[r2SCAN+rVV10] K3Au3As2 [R-3m]: shear modulus = 11.9 GPa, Young's modulus = 31.5 GPa
[r²SCAN] CaGaAl [Pnma]: shear modulus = 38.1 GPa, Young's modulus = 93.5 GPa, Poisson ratio = 0.23, density = 3.53 g/cm³, hydrostatic bulk modulus = 56.6 GPa, universal anisotropy index = 0.55
[r2SCAN+rVV10] Bi4Te3Se3 [Cm]: shear modulus = 18.7 GPa, Young's modulus = 46.6 GPa, Poisson ratio = 0.24, density = 7.53 g/cm³, hydrostatic bulk modulus = 27.5 GPa, universal anisotropy index = 1.7
[r2SCAN+rVV10] Sr4Ni [Cmce]: shear modulus = 9.1 GPa, Young's modulus = 23.0 GPa, Poisson ratio = 0.26, density = 3.10 g/cm³, hydrostatic bulk modulus = 15.8 GPa, universal anisotropy index = 0.41
[r²SCAN] Ho5Co2Bi [I4/mcm]: shear modulus = 23.0 GPa, Young's modulus = 60.7 GPa, Poisson ratio = 0.32, density = 9.85 g/cm³, hydrostatic bulk modulus = 56.7 GPa, universal anisotropy index = 1.1
[r²SCAN] SrYMg4 [F-43m]: shear modulus = 22.6 GPa, Young's modulus = 55.8 GPa, Poisson ratio = 0.24, density = 2.67 g/cm³, hydrostatic bulk modulus = 35.3 GPa, universal anisotropy index = 0.41
[r²SCAN] LuScO2 [R-3m]: shear modulus = 60.3 GPa, Young's modulus = 157 GPa, Poisson ratio = 0.30, density = 6.60 g/cm³, hydrostatic bulk modulus = 127 GPa, universal anisotropy index = 0.35
[r²SCAN] Ru2Zn6Ga [C2/m]: shear modulus = 49.9 GPa, Young's modulus = 134 GPa, Poisson ratio = 0.34, density = 8.91 g/cm³, hydrostatic bulk modulus = 137 GPa, universal anisotropy index = 2.8
[r²SCAN] Sr2ZnCoO2S2 [P3m1]: shear modulus = 34.2 GPa, Young's modulus = 88.2 GPa, Poisson ratio = 0.29, density = 4.36 g/cm³, hydrostatic bulk modulus = 69.9 GPa, universal anisotropy index = 0.07
[r²SCAN] Fe2Pd [Fd-3m]: shear modulus = 85.9 GPa, Young's modulus = 221 GPa, Poisson ratio = 0.29, density = 9.25 g/cm³, hydrostatic bulk modulus = 173 GPa, universal anisotropy index = 0.49
[r²SCAN] Sc4Ir7As6 [Im-3m]: shear modulus = 66 GPa, Young's modulus = 178 GPa
[r²SCAN] SrBiO3 [C2/c]: shear modulus = 50.9 GPa, Young's modulus = 133 GPa, Poisson ratio = 0.31, density = 7.33 g/cm³, hydrostatic bulk modulus = 116 GPa, universal anisotropy index = 0.17
[r2SCAN+rVV10] Pb5ZrTi4O15 [Cmm2]: shear modulus = 56 GPa, Young's modulus = 144 GPa
[r²SCAN] Cu3Si [Pm-3n]: shear modulus = 37.9 GPa, Young's modulus = 106 GPa, Poisson ratio = 0.39, density = 7.70 g/cm³, hydrostatic bulk modulus = 164 GPa, universal anisotropy index = 7.7
[r²SCAN] SrInF5 [C2/c]: shear modulus = 39.7 GPa, Young's modulus = 104 GPa, Poisson ratio = 0.32, density = 5.54 g/cm³, hydrostatic bulk modulus = 93.7 GPa, universal anisotropy index = 0.72
[r2SCAN+rVV10] Sr2SnSbP [P21/m]: shear modulus = 14.6 GPa, Young's modulus = 38.6 GPa, Poisson ratio = 0.32, density = 4.48 g/cm³, hydrostatic bulk modulus = 35.6 GPa, universal anisotropy index = 1.2